Calculated properties

r2SCAN with HSE06 band edges run on Al7BN8 (space group Cm), Mg on Al's site, site 4b at 0.34 0.24 0.17, in the growth that favours it most (remark: further charges may be stable) finished: formation energy (charge +3, Fermi level at VBM) = -0.41 eV, formation energy (charge +2, Fermi level at VBM) = -0.41 eV, formation energy (charge +1, Fermi level at VBM) = 0.73 eV, formation energy (charge -1, Fermi level at VBM) = 2.99 eV
r2SCAN+rVV10 with HSE06 band edges run on GeAsSe (space group C2/m), interstitial H, in the growth that favours it most (remark: further charges may be stable) finished: formation energy (charge +1, Fermi level at VBM) = 0.81 eV, formation energy (charge 0, Fermi level at VBM) = 1.78 eV, formation energy (charge -1, Fermi level at VBM) = 2.69 eV